First-principles data

PET-OMat-S (machine-learned potential) gives Ge2 Si1 in C2/m a unit cell volume of 270.5 Å³ and a number of formula units Z of 4.
PET-MAD-S 1.6 (machine-learned potential) predicts that Si5 Sn1 in I-4m2 has a unit cell volume of 267.9 Å³ and a number of formula units Z of 2.
PET-OMat-S (machine-learned potential) gives Cd4 S5 Sn1 in I4/mmm a unit cell volume of 431.7 Å³, a number of atoms in the cell of 20 and a volume per atom of 21.58 Å³.
PET-OMat-S (machine-learned potential) gives Br2 Cl4 Hf1 Tl2 in C2/m a unit cell volume of 600.3 Å³, a number of atoms in the cell of 18 and a volume per atom of 33.35 Å³.
r²SCAN+rVV10 gives Hg1 O4 Si2 in P6/mmm a unit cell volume of 213.9 Å³ and a number of atoms in the cell of 14.
r2SCAN meta-GGA gives Ca5 Pd4 Zn1 in P4/mmm a unit cell volume of 220.3 Å³, a number of formula units Z of 1 and a volume per atom of 22.03 Å³.
rigid-ion Morse (force field) gives Ni2 O5 Sr3 in Cmmm (remark: doubtful: it relaxed to a cell whose proportions differ from the given one's by over 8%) a unit cell volume of 281.0 Å³, a number of formula units Z of 2 and a volume per atom of 14.05 Å³.
r2SCAN meta-GGA predicts that Cu1 Hf1 Ir2 in Fm-3m has a unit cell volume (16 atoms) of 242.4 Å³ and a volume per atom of 15.15 Å³.
r²SCAN+rVV10 gives Al1 Au2 Ti1 in Fm-3m a unit cell volume (16 atoms) of 261.0 Å³ and a volume per atom of 16.31 Å³.
DFT (PBEsol) predicts that manganese monoselenide in P63/mmc has a unit cell volume of 70.68 Å³ and a number of atoms in the cell of 4.
r²SCAN+U predicts that As1 Na1 O5 Pu1 in C2/c has a unit cell volume (32 atoms) of 489.0 Å³.
r2SCAN meta-GGA predicts that Bi1 Ca2 F1 in P21/c has a unit cell volume (Z = 4) of 420.3 Å³.
DFT (PBEsol) predicts that Al1 Cu2 Hf1 in P63/mmc has a unit cell volume of 118.2 Å³ and a number of formula units Z of 2.
HSE06+D3 gives Au1 Nb1 S3 in P21/m a unit cell volume of 213.3 Å³, a number of atoms in the cell of 10 and a volume per atom of 21.33 Å³.
r²SCAN+U gives C2 Ca1 Mn1 O6 in R-3 a unit cell volume (hexagonal axes, 30 atoms) of 337.5 Å³.
DFT (PBEsol) predicts that Cu2 S2 Tl1 in I4/mmm has a unit cell volume of 183.0 Å³, a number of formula units Z of 2 and a volume per atom of 18.30 Å³.
r2SCAN meta-GGA gives CaMgCu in Pnma a unit cell volume of 271.6 Å³ and a number of formula units Z of 4.
DFT (PBE) predicts that Ga1 Si1 in I-4m2 has a unit cell volume (Z = 2) of 69.73 Å³ and a volume per atom of 17.43 Å³.
HSE06 hybrid DFT gives Ag2 Ba1 Si1 Zn1 in Imm2 a unit cell volume of 230.7 Å³ and a number of formula units Z of 2.
r2SCAN meta-GGA predicts that Ge1 Pb1 Te4 in I422 has a unit cell volume of 375.8 Å³, a number of atoms in the cell of 12 and a volume per atom of 31.32 Å³.
r2SCAN meta-GGA predicts that antifluorite Rb2Se in Fm-3m has a unit cell volume of 521.4 Å³, a number of formula units Z of 4 and a volume per atom of 43.45 Å³.
optB88-vdW predicts that cubic BaSnO3 in Pm-3m has a unit cell volume (5 atoms) of 74.14 Å³.
HSE03+SOC predicts that Co2 Ru1 Si4 W2 in P3m1 has a unit cell volume of 128.4 Å³, a number of atoms in the cell of 9 and a volume per atom of 14.26 Å³.
optB88-vdW gives La4 Sn3 in R-3 a unit cell volume (hexagonal axes) of 1411 Å³, a number of atoms in the cell of 42 and a volume per atom of 33.59 Å³.
vdW-DF predicts that Ga1 Mg1 Se2 Te2 Tl1 in C2 has a unit cell volume (14 atoms) of 480.8 Å³.
rigid-ion Morse (force field) gives SnSiO4 in P312 a unit cell volume (24 atoms) of 485.7 Å³.
r2SCAN meta-GGA gives Hf1 O3 Rb2 in Cmcm a unit cell volume of 463.4 Å³ and a number of formula units Z of 4.
DFT (PBEsol) predicts that Cd3 S3 Se2 Zn2 in R3m has a unit cell volume (hexagonal axes, 30 atoms) of 714.4 Å³ and a volume per atom of 23.81 Å³.
r2SCAN meta-GGA gives Ca4 Ru1 Si1 in P4/nmm a unit cell volume of 382.7 Å³ and a number of formula units Z of 2.
SevenNet-l3i5 (machine-learned potential) gives Co7 Ni2 Ru1 in P3m1 a unit cell volume of 113.1 Å³ and a number of atoms in the cell of 10.
EAM (force field) gives Mo2CoPtAl8 in R3 (remark: doubtful: it relaxed to a cell whose proportions differ from the given one's by over 8%) a unit cell volume (hexagonal axes) of 573.4 Å³ and a number of atoms in the cell of 36.
r²SCAN+rVV10 predicts that C12H10Cl2CuN2O5 in P-1 has a unit cell volume (64 atoms) of 652.8 Å³.